Crystal  Space group  Theory  Remark  Result
Ba3Al2P4  C2/c  HSE06 + SOC  -  Seebeck coefficient α at 900 K without doping 34 μV K⁻¹
CaRh2Si2  I4/mmm  HSE06 + SOC  -  Seebeck coefficient α at 300 K without doping 1 μV K⁻¹; Seebeck coefficient α at 600 K without doping 2 μV K⁻¹; Seebeck coefficient α at 900 K without doping 3 μV K⁻¹
zeta-V2O5  C2/m  r2SCAN + SOC  The holes are so heavy that they may hop rather than move in bands, which the calculation assumes  Seebeck coefficient α at 900 K without doping -590 μV K⁻¹
K2Se2  P-62m  HSE06 + SOC  -  undoped a-axis Seebeck coefficient at 900 K 189 μV K⁻¹; Seebeck coefficient S_c of the undoped material at 900 K -794 μV K⁻¹
Cu2ZrTe3  C2/m  r2SCAN + SOC  The undoped crystal's own electrons and holes change the coefficient by 10 μV/K or more up to 10¹⁹ per cm³ at 300 K, up to 10²⁰ at 600 K and up to 10²⁰ at 900 K, and the second set's often at heavier doping and lower temperature too. Those values, of which some even have their sign reversed, hang on the overlap, and on giving electrons and holes the same relaxation time. r2SCAN can close a real gap. HSE06 gives these bands a gap of 0.19 eV  Seebeck coefficient S of the undoped material at 300 K along the principal axis of lowest conductivity 6 μV K⁻¹; Seebeck coefficient S of the undoped material at 600 K along the principal axis of lowest conductivity 41 μV K⁻¹; Seebeck coefficient S of the undoped material at 900 K along the principal axis of lowest conductivity 52 μV K⁻¹
Ba2PdH4  Pnma  r2SCAN + SOC  -  undoped a-axis Seebeck coefficient at 900 K -404 μV K⁻¹; thermoelectric power of the undoped crystal parallel to the b axis at 900 K -586 μV K⁻¹; Seebeck coefficient S_c of the undoped material at 900 K -507 μV K⁻¹
BaMgAs2  Fmm2  r2SCAN + SOC  The undoped crystal's own electrons and holes change the coefficient by 10 μV/K or more up to 10²⁰ per cm³ at 300 K, up to 10²¹ at 600 K and up to 10²¹ at 900 K, and the second set's often at heavier doping and lower temperature too. Those values, of which some even have their sign reversed, hang on the gap, and on giving electrons and holes the same relaxation time. r2SCAN usually makes a gap too narrow. HSE06 gives these bands a gap of 0.12 eV  Seebeck coefficient α at 300 K without doping -107 μV K⁻¹; Seebeck coefficient α at 600 K without doping -99 μV K⁻¹; Seebeck coefficient α at 900 K without doping -106 μV K⁻¹
GeSeS  Pmm2  HSE06 + SOC  -  Seebeck coefficient α at 600 K without doping -313 μV K⁻¹; Seebeck coefficient α at 900 K without doping -216 μV K⁻¹
AgAlTe2  I-42d  r2SCAN + SOC  -  undoped a-axis Seebeck coefficient at 900 K -546 μV K⁻¹; Seebeck coefficient S_c of the undoped material at 900 K -531 μV K⁻¹
Hg2GeSiAs4  I-4  r2SCAN + SOC  The undoped crystal's own electrons and holes change the coefficient by 10 μV/K or more up to 10¹⁹ per cm³ at 300 K, up to 10¹⁹ at 600 K and up to 10²⁰ at 900 K, and the second set's often at heavier doping and lower temperature too. Those values, of which some even have their sign reversed, hang on the gap, and on giving electrons and holes the same relaxation time. r2SCAN usually makes a gap too narrow  Seebeck coefficient α at 300 K without doping -52 μV K⁻¹; Seebeck coefficient α at 600 K without doping -41 μV K⁻¹; Seebeck coefficient α at 900 K without doping -47 μV K⁻¹
Cu2CdSiS4  I-42m  r2SCAN + SOC  -  Seebeck coefficient α at 900 K without doping -550 μV K⁻¹
CuP2  P21/c  r2SCAN + SOC  The undoped crystal's own electrons and holes change the coefficient by 10 μV/K or more up to 10¹⁸ per cm³ at 900 K, and the second set's often at heavier doping and lower temperature too. Those values hang on the gap, and on giving electrons and holes the same relaxation time. r2SCAN usually makes a gap too narrow. HSE06 gives these bands a gap of 1.52 eV  intrinsic Seebeck coefficient along the direction of highest electrical conductivity at 600 K 222 μV K⁻¹; intrinsic Seebeck coefficient along the direction of highest electrical conductivity at 900 K 190 μV K⁻¹; Seebeck coefficient S of the undoped material at 600 K along the axis of second-highest conductivity 278 μV K⁻¹; Seebeck coefficient S of the undoped material at 900 K along the axis of second-highest conductivity 149 μV K⁻¹; Seebeck coefficient S of the undoped material at 600 K along the principal axis of lowest conductivity -76 μV K⁻¹; Seebeck coefficient S of the undoped material at 900 K along the principal axis of lowest conductivity -75 μV K⁻¹